GGA-PBEsol predicts that LaPt2Cu (Cmmm) has a cell volume of 142.3 Å³ and a number of atoms in the cell of 8.
MS0 predicts that NiRhY (Imma) has a cell volume of 194.4 Å³, a number of atoms in the cell of 12 and a volume per atom of 16.20 Å³.
RPBE gives FeLi₃N₂ (Ibam) a cell volume (Z = 4) of 223.5 Å³.
GGA-PBE gives Mg₂NbO₆Y (Cc) a cell volume of 533.6 Å³ and a number of formula units Z of 4.
r²SCAN+rVV10 predicts that ilmenite CdSnO3 (R-3) has a cell volume (hexagonal axes) of 386.0 Å³ and a number of formula units Z of 6.
HSE03 predicts that TeZr₂ (P6₃/mmc) has a cell volume of 145.1 Å³, a number of atoms in the cell of 6 and a volume per atom of 24.18 Å³.
r2SCAN meta-GGA predicts that Ca₂IrSi (R3m) has a cell volume (hexagonal axes) of 333.5 Å³ and a number of formula units Z of 3.
r2SCAN meta-GGA gives ZrIrZn11 (C2/m) a cell volume of 382.2 Å³ and a number of atoms in the cell of 26.
GGA-PBEsol predicts that Ca₂MgNSb (P4/mmm) has a cell volume (5 atoms) of 101.0 Å³ and a volume per atom of 20.20 Å³.
HSE06 hybrid DFT predicts that Al₄IrTi (Cmmm) has a cell volume of 218.9 Å³, a number of formula units Z of 2 and a volume per atom of 18.25 Å³.
r2SCAN meta-GGA gives B₂Rh₅Sc₃ (P4/mbm) a cell volume (Z = 2) of 275.8 Å³.
r²SCANh predicts that CaTe₄Tm₂ (P2/m) has a cell volume (Z = 1) of 237.3 Å³.
r²SCAN+rVV10 predicts that Li₃LuP₂ (P3̄m1) has a cell volume of 92.28 Å³, a number of atoms in the cell of 6 and a volume per atom of 15.38 Å³.
r2SCAN meta-GGA predicts that CaGa₂Ni₃ (P6/mmm) has a cell volume (6 atoms) of 88.62 Å³.
SOGGA predicts that Ni3GaC (Pm-3m) has a cell volume of 51.65 Å³ and a number of atoms in the cell of 5.
r2SCAN meta-GGA predicts that YHfP2 (R-3m) has a cell volume (hexagonal axes) of 240.6 Å³ and a number of formula units Z of 3.